Simulation summary

We ran HSE06 with spin–orbit coupling on holes in the valence band of GaMgAg2F7 in No. 74 (remark: The holes are so heavy that they may hop rather than move in bands, which the calculation assumes) and found that its peak relaxation-time-normalized power factor at 300 K is 3.3 ×10¹⁰ W/(m K² s), its peak relaxation-time-normalized power factor at 600 K is 3.1 ×10¹⁰ W/(m K² s) and its peak relaxation-time-normalized power factor at 900 K is 3.0 ×10¹⁰ W/(m K² s).
When a chromium-on-erbium substitution (Cr_Er) in ErNaO2 in No. 15 (crystallographic site 4e, x/a = 0, y/b = 0.31, z/c = 0.25) is calculated with DD-RSH-CAM (remark: 4f levels left out), the trap level Et − Ev (+2/+1) is 0.68 eV, the trap depth Ec − Et (+2/+1) is 6.87 eV, the trap level Et − Ev (+1/0) is 1.75 eV, the trap depth Ec − Et (+1/0) is 5.80 eV, the trap level Et − Ev (0/-1) is 5.13 eV and the trap depth Ec − Et (0/-1) is 2.42 eV.